- YNaRb$_{2}$H$_{6}$ in Fm$\bar{3}$m: HSE06 computed band gap 3.86 eV